{"formula": "L12 Co3Ti", "case": "-3.6% (111) biaxial strain", "xc": "DFT-PBEsol", "density of states within about 0.2 eV of the Fermi level [states/eV per atom]": 1.298, "mean Fermi velocity [10⁵ m/s]": 2.481, "spin polarisation near the Fermi level [%]": -10.86, "largest spin moment on one atom [μB]": 0.102}
{"formula": "hexagonal Al2Pd4YCa", "sg": "#187", "xc": "DFT-r2SCAN", "resistivity at 300 K [μΩ cm]": 14.3}
{"formula": "C14H15FeNO2", "sg": "P21", "xc": "r2SCAN+rVV10", "mean Bader charge (N) [e]": -1.25, "mean Bader charge (H) [e]": 0.11, "mean Bader charge (Fe) [e]": 0.84, "mean Bader charge (C) [e]": 0.08, "mean Bader charge (O) [e]": -1.16}
{"formula": "hexagonal Be3PbO4", "sg": "#190", "xc": "DFT-r2SCAN", "volume [Å³/atom]": 10.3}